BaFeSb2O6 in #146 / GGA-PBEsol / conventional cell volume (hexagonal axes): 475.0 Å³ / number of atoms in the cell: 30